First-principles data

LDA gives SrAg2Sn2 in P4/nmm a conventional cell volume (Z = 2) of 237.6 Å³.

PBEsol gives Co4CuAl5 in R-3m a conventional cell volume (hexagonal axes, 30 atoms) of 347.4 Å³ and a volume per atom of 11.58 Å³.

BEEF-vdW predicts that Ta3Zn in Pm-3n has a conventional cell volume of 139.5 Å³, a number of atoms in the cell of 8 and a volume per atom of 17.43 Å³.

PET-MAD-S 1.6 (machine-learned potential) predicts that Cu6Se8SnW in F-43m has a conventional cell volume of 1439 Å³, a number of formula units Z of 4 and a volume per atom of 22.48 Å³.

r2SCAN gives La2N2Te2Ti in I4/mmm a conventional cell volume (Z = 2) of 307.2 Å³.

PET-OMat-S (machine-learned potential) gives Fe7Mn in Pmmm a conventional cell volume (8 atoms) of 90.42 Å³ and a volume per atom of 11.30 Å³.

PET-MAD-S 1.6 (machine-learned potential) predicts that Au2K2Te4Th in C2/m has a conventional cell volume (Z = 2) of 636.9 Å³ and a volume per atom of 35.38 Å³.

vdW-DF3-opt2 predicts that TiGeN2O in Cc has a conventional cell volume (Z = 4) of 308.7 Å³ and a volume per atom of 15.43 Å³.

SevenNet-l3i5 (machine-learned potential) predicts that AgGaSO in I212121 has a conventional cell volume (16 atoms) of 286.3 Å³.

PBEsol gives Ru6Al5P in Immm a conventional cell volume (24 atoms) of 309.7 Å³.

LDA predicts that CoInSc2 in P4/mmm (remark: doubtful) has a conventional cell volume of 70.01 Å³ and a number of atoms in the cell of 4.

HSE06 predicts that Cu2O4Si in I-42d has a conventional cell volume of 316.2 Å³ and a number of atoms in the cell of 28.

r2SCAN gives N2NbSr in Pmmn a conventional cell volume (8 atoms) of 121.1 Å³.

r²SCAN+rVV10 predicts that Zn3Bi in P-3 has a conventional cell volume (80 atoms) of 1558 Å³ and a volume per atom of 19.48 Å³.

PET-OMat-S (machine-learned potential) gives SbTa2Ti in Ama2 a conventional cell volume (Z = 4) of 295.4 Å³.

WC gives Cu2MgS2Se in I-4m2 a conventional cell volume (Z = 2) of 240.7 Å³.